Ge5Se6 (space group R-3m), on the lattice of Ge5Te6 by DFT (LDA) -> near-Fermi-level density of states (DOS, window half-width ≈ 0.4 eV) 0.484 states/eV per atom
Ag5Zn2Ga2 (space group P-1) by DFT (r2SCAN) -> shear modulus 11.4 GPa, modulus of elasticity 32.9 GPa, Poisson's ratio 0.44, ρ_calc 9.12 g cm⁻³, modulus of hydrostatic compression 81.8 GPa, universal anisotropy index A^U 27
ThHg2 (space group P63/mmc) by DFT (r2SCAN) -> absorption cross section per unit volume of a small sphere in water from 400 to 700 nm 16 μm²/μm³, absorption cross section per unit volume of a small sphere in water from 700 to 1350 nm 2.8 μm²/μm³
trigonal NiPtGe3 (space group P-3m1) by DFT (r2SCAN) -> V/N 16.2 Å^3/atom